Simulation summary

- Ga₂Mg₃O₄ (space group P1): DFT (r2SCAN) conventional cell volume (Z = 1) 134.1 Å³, volume per atom 14.90 Å³
- C14 Mn₂Hf: PET-OMat (a learned potential that was trained on PBE), at its own relaxed structure and not DFT's conventional cell volume 168.2 Å³, number of atoms in the cell 12
- CdHgSSe (space group P6₃mc): Stillinger-Weber (force field) conventional cell volume 210.9 Å³, number of atoms in the cell 8
- AuK (space group Pnma): DFT (PBE) conventional cell volume 271.4 Å³, number of formula units Z 4